| Formula | Space group | Method | Remark | Result |
|---|---|---|---|---|
| RuSi2 | Fm-3m | r²SCAN | - | unit cell volume (Z = 4) 180.3 Å³; volume per atom 15.02 Å³ |
| ScSiSe3 | R-3 | r2SCAN+rVV10 | - | unit cell volume (hexagonal axes, 30 atoms) 729.0 Å³ |
| ZrGa2Al3 | P-4m2 | r²SCAN | - | unit cell volume 108.1 Å³; number of atoms in the cell 6 |
| Al6Zr20N15 | Amm2 | PBEsol | - | unit cell volume (82 atoms) 1134 Å³ |
| Cs2ScAgCl6 | P4/mmm | PBEsol | - | unit cell volume 279.3 Å³; number of atoms in the cell 10; volume per atom 27.93 Å³ |
| Cs3BaMn2F9 | P-3m1 | r2SCAN+U | - | unit cell volume (Z = 1) 282.3 Å³; volume per atom 18.82 Å³ |
| Co4W2Si3Ge | Amm2 | SevenNet-l3i5 (machine-learned potential) | - | unit cell volume 255.1 Å³; number of atoms in the cell 20 |
| Pb2HfTiO6 | Imm2 | PBEsol | - | unit cell volume 280.4 Å³; number of atoms in the cell 20; volume per atom 14.02 Å³ |
| beta-silver aluminate | - | r²SCAN | - | unit cell volume (Z = 4) 203.7 Å³; volume per atom 12.73 Å³ |
| NbCo4Pt | F-43m | r²SCAN | doubtful | unit cell volume 301.9 Å³; number of formula units Z 4 |
| Sc2Fe2CoRu | C2/m | r²SCAN | - | unit cell volume 180.5 Å³; number of formula units Z 2 |
| Li2Pb | Fm-3m | PBE | - | unit cell volume (12 atoms) 296.8 Å³ |